Simulation summary

Mg6ZnIn2 [P-62m], neutral Mg vacancy (12-fold site), 27-atom cell, from the pure elements | PET-OMat-S (machine-learned potential) | defect formation enthalpy ΔHf: 0.8 eV
IrRu₅ [P-62m], neutral Ru on the Ir site, 36-atom cell, Ir-rich | DFT (PBEsol) | defect formation enthalpy ΔHf: 0.2 eV